Task: estimate the r2SCAN+rVV10 result for amorphous Si91B9 oxynitride with 68% N (remark: a learned potential made the glass).
Answer: material density 2.817 g/cc, E 195.766 GPa, mean number of nearest neighbours around a cation 3.935, average bond distance 1.693 Å and per-atom formation energy -1.553 eV/atom